Calculated properties

BaNi₂In₉ (No. 191) was studied in DFT-r2SCAN, where its interband ε2 (3 eV) equals 14 and its interband ε2 (5 eV) equals 4.6.
Within r²SCAN + SOC, holes in HgZnS2 (Cm) (remark: The undoped crystal's own electrons and holes change the coefficient by 10 μV/K or more up to 10¹⁸ per cm³ at 900 K, and the second set's often at heavier doping and lower temperature too. Those values hang on the gap, and on giving electrons and holes the same relaxation time. r2SCAN usually makes a gap too narrow. HSE06 gives these bands a gap of 1.52 eV) is found to have a Seebeck coefficient at 900 K (doping 1e+18 per cm³) of 593 μV/K, a Seebeck coefficient at 900 K (doping 1e+19 per cm³) of 499 μV/K, a Seebeck coefficient at 900 K (doping 1e+20 per cm³) of 309 μV/K and a Seebeck coefficient at 900 K (doping 1e+21 per cm³) of 145 μV/K.
Within DFT-r2SCAN, MgAg₆Al (No. 123) (remark: metallic, and in good metals electrons carry most of the heat) is found to have an electronic thermal conductivity by Wiedemann Franz at 300 K of 130 W/(m K), a bulk over shear modulus of 3.51, a longitudinal sound speed of 4.01 km/s, a transverse sound speed of 1.82 km/s, a mean sound speed of 2.05 km/s, a Debye temperature of 238 K and a minimum lattice thermal conductivity of 0.64 W/(m K).
LaRhPtP2 (P4/nmm) was studied in DFT-r2SCAN (remark: metallic, and in good metals electrons carry most of the heat), where its bulk over shear modulus equals 2.31, its longitudinal sound speed equals 5.08 km/s, its transverse sound speed equals 2.66 km/s, its mean sound speed equals 2.98 km/s, its Debye temperature equals 341 K and its minimum lattice thermal conductivity equals 0.86 W/(m K).
Na₂HfCl₄Br₂ (No. 87) was studied in DFT-r2SCAN (remark: doubtful), where its electron effective mass equals 3.24 m_e.
Within DFT-r2SCAN, RhSi₄P₄ (No. 1) is found to have a bulk modulus of 109 GPa.
TlAgGa₂Cl₈ (No. 148) was studied in r²SCAN+rVV10, where its hole mass (in the ab plane) equals 6.7 m_e and its hole mass (along c) equals 18 m_e.
Within DFT-r2SCAN, CsCaLaCl₆ (No. 149) (on the lattice of CsCaLaBr6) is found to have a lowest optical phonon at the zone centre (negative if imaginary) of 25.62 cm⁻¹, a mean electronic relative permittivity of 2.189, a long-wavelength refractive index (mean over directions) of 1.480 and a birefringence (extraordinary less ordinary index) of -0.072.
Within r²SCAN+rVV10, BaAuSb (No. 187) is found to have an interband ε2 (3 eV) of 8.2 and an interband ε2 (5 eV) of 6.9.
Hole transport in BaMg₂Sn₂ (No. 129) was studied in HSE06 + SOC, where its Seebeck coefficient at 600 K (doping 1e+20 per cm³) equals 2 μV/K and its Seebeck coefficient at 600 K (doping 1e+21 per cm³) equals -27 μV/K.
Within HSE06, of the electrons alone, at long wavelengths, NaNb₃O₈ (No. 206) is found to have a birefringence of 0.000 and a refractive index of 2.366.
Within DFT-r2SCAN, La₂RuZn₂ (No. 12) is found to have a colour CIELAB (L*) of 80, a colour CIELAB (a*) of 1, a colour CIELAB (b*) of 0.00 and a colour CIELAB (C*) of 1.
Within HISS, BaZrP2O8 (P-3m1) is found to have a calculated band gap of 6.69 eV.
Within DFT-r2SCAN, In₄Al₂NP₅ (No. 6) (remark: without LO-TO splitting) is found to have a highest zone-center phonon of 500 cm-1.
crystalline HfVN2 on amorphous HfO2 with 2 O/nm² between them was studied in DFT-r2SCAN (remark: a learned potential made the glass), where its work function of the parted electrode equals 4.579 eV and its unrelaxed work of separation equals 3.708 J/m².
Zn3GaAlSe6 (R3) was studied in DFT-r2SCAN, where its electronic permittivity equals 6.12, its ionic permittivity equals 3.11, its refractive index equals 2.47, its birefringence equals 0.034, its reflectance below the gap equals 0.180 and its electronic polarisability equals 39.7 Å³ per formula unit.